CdHgZnSe3 in Cm, (010) surface, 4.2 Å film by optB86b-vdW -> surface electron affinity 4.1 eV
Mn₃RhAs₄ in P2/m by HSE06 -> theoretical band gap 0.0 eV
F-43m ZnS(110) with a P6₃/mmc Cr₂AlC(0001) overlayer, coincidence cell 3 by r²SCAN+rVV10 -> smallest cross-interface atomic separation 2.26 Å, interface dipole 0.385 eV
IrIn2Ga in I41/amd by r2SCAN -> effective hole mass parallel to the ab plane 0.21 m_0, hole effective mass along [001] 0.25 m_0
Sr3C6F5 in P-6m2 by r2SCAN -> width of the transparency window above the lowest plasmon 1.59 eV, width of the photon-energy range with indefinite permittivity 2.01 eV, C* value in CIELAB colour space 82, CIE L* 71, a* 8, b* (yellowness/blueness) 81
NaEu(C₂O₄)(SO₃)·3H₂O in P-1, (01-1) surface plane, outermost layer a half layer of H, subsurface H by r²SCAN+rVV10 -> γ_surf 0.4 J/m²
Cs3YNp2Se6 in C2/m by r²SCAN+rVV10 -> formation energy from the elements -1.9 eV atom⁻¹
TaCo in R-3m by r2SCAN -> avg. Bader vol. (Ta) 15.1 Å3, avg. Bader vol. (Co) 12.8 Å3
Sc₃NiRh₂Ga₃ in P-62m by r2SCAN -> scandium 3d occupation number per atom 1.8, E_F-referenced center of mass of the occupied Sc 3d partial DOS -2.26 eV, nickel 3d occupation number per atom 8.9, E_F-referenced center of mass of the occupied Ni 3d partial DOS -2.03 eV, rhodium 4d occupation number per atom 8.4, E_F-referenced center of mass of the occupied Rh 4d partial DOS -2.70 eV
ScRh₆Si₄ in P-6m2 by r2SCAN -> unscreened Drude plasma frequency ħω_p 3.23 eV, lowest of the three principal unscreened plasma energies 2.98 eV, lowest plasmon energy ħω_pl 19.30 eV, solar absorptivity of the opaque material 45 %, luminous transmittance T_lum for a 10 nm thin film 24 %, hyperbolic bandwidth 0.00 eV
La2LuSi2 in P4/mbm by r2SCAN -> optical reflectivity R at 450 nm 44 %, optical reflectivity R at 550 nm 51 %, optical reflectivity R at 633 nm 47 %, optical reflectivity R at 650 nm 47 %
Sc₁₂Co₆Sb in Im-3 by r2SCAN (remark: metallic, and in good metals electrons carry most of the heat) -> bulk/shear modulus ratio 1.96, longitudinal sound velocity v_L 5.32 km s⁻¹, transverse elastic wave velocity v_t 2.93 km s⁻¹, average speed of sound 3.27 km s⁻¹, Debye temperature (Θ_D) 364 K, κ_min 0.87 W m-1 K-1
Ca2Ti3O8 in C2/m, (31-1) surface, ending in 2 O over Ti by r2SCAN -> out-of-plane displacement of outer oxygen atoms (positive away from the slab centre) -0.01 Å
AgCuCdSiS₄ in I-4, holmium at the cadmium position by HSE06 (remark: 4f levels left out) -> transition level ε(0/+) measured from the VBM 2.08 eV, transition level ε(0/+) measured down from the CBM 0.03 eV
Y₆CTe₃Se₂ in C2/m by r²SCAN+rVV10 -> real part of the dielectric function at 633 nm 2.9, imaginary relative permittivity (2nk) at 633 nm 5.6
CsK₂PuCl₅ in Immm by r²SCAN+rVV10 -> net magnetic moment μ 0.7 μB per atom